Calculated properties

orthorhombic BaPbGeO$_{4}$ in P2$_{1}$2$_{1}$2$_{1}$, no. 19, T = 300 K
functional: r²SCAN
κ$_{L}$ along a in a single 100 nm grain: 0.96 W/m-K
intragranular κ$_{lat}$ along the b axis (grain size 100 nm): 0.85 W/m-K
phonon thermal conductivity in the c direction inside one 100 nm grain: 1.1 W/m-K